formula, space group, theory, result
FeBrCl, Cmc21, HSE06, calculated least direct gap 3.08 eV
CaSr₃Ge₂, Ibam, HSE06, calculated least direct gap 0.82 eV; calculated band gap with spin-orbit coupling 0.76 eV
GaYRb₂Si₄O₁₂, C2/c, HSE06, calculated least direct gap 6.00 eV; calculated band gap with spin-orbit coupling 6.00 eV
ZnKPS₄, P2₁/m, r2SCAN+rVV10, calculated least direct gap 2.44 eV